Calculated properties

Calculations on BaHgS2 (barium mercury sulfide) (Pmc21) with r2SCAN yield a shear modulus of 18 GPa and a Young's modulus of 48 GPa.